First-principles data

formula  space group  method  remark  result
Sn2Ge3Si3  Cm  PET-MAD-S 1.6 (machine-learned potential)  -  volume of the unit cell 787.1 Å³; number of formula units Z 4
GaAs  -  PET-OMAD-S (machine-learned potential)  -  volume of the unit cell (8 atoms) 181.7 Å³
In2SnO5  Cmcm  r2SCANh  -  volume of the unit cell 447.7 Å³; number of formula units Z 4
ottemannite Sn2S3  -  HSE06  -  volume of the unit cell (20 atoms) 506.0 Å³
ScPdLiAl  I-4m2  HSE06  -  volume of the unit cell 128.1 Å³; number of atoms in the cell 8
Tm2O2(CN2)  P-3m1  r²SCAN  -  volume of the unit cell 92.33 Å³; number of atoms in the cell 7; volume per atom 13.19 Å³
ikunolite (Bi4S3)  -  r2SCAN+D4  -  volume of the unit cell (hexagonal axes, Z = 3) 606.3 Å³; volume per atom 28.87 Å³
GeS  R3m  r²SCAN  doubtful: it relaxed to a cell whose proportions differ from the given one's by over 8%  volume of the unit cell (hexagonal axes, 6 atoms) 127.7 Å³; volume per atom 21.28 Å³